r2SCAN gives cubic Nb3Sb (Pm-3n) a plasma energy in r2SCAN of 2.37 eV, a resistivity at 300 K of a square wire 8 nm wide in r2SCAN of 104.3 μΩ cm, a phonon-limited resistivity at 77 K by Ziman's formula in r2SCAN of 9.81 μΩ cm, a rise of the phonon-limited resistivity with temperature at 300 K in r2SCAN of 0.37 % per K, a Drude lifetime of the electrons at 300 K of 11.6 fs and a ratio of the highest to the lowest resistivity by direction in r2SCAN of 1.

r2SCAN gives delta′-Ti2N (I41/amd) a plasma energy in r2SCAN of 3.09 eV, a resistivity at 300 K of a square wire 8 nm wide in r2SCAN of 50.7 μΩ cm, a phonon-limited resistivity at 77 K by Ziman's formula in r2SCAN of 3.95 μΩ cm, a rise of the phonon-limited resistivity with temperature at 300 K in r2SCAN of 0.42 % per K, a Drude lifetime of the electrons at 300 K in r2SCAN of 13.4 fs and a ratio of the highest to the lowest resistivity by direction of 1.32.